DFT results

MgPdH (P4/mmm); r2SCAN meta-GGA; magnetic moment 0.0 μB/atom
F6SbTl (C2); r2SCAN meta-GGA; magnetic moment 0.0 μB/atom
NiSi3Sr (I4mm); r2SCAN meta-GGA; magnetic moment 0.0 μB/atom
Rb3HgF5 (P63/mcm); r2SCAN+rVV10; magnetic moment 0.0 μB/atom